DFT results

| crystal | symmetry | method | average imaginary part of the interband relative permittivity (800–2500 nm) |
|---|---|---|---|
| Zr5Al11 | #99 | r²SCAN | 35 |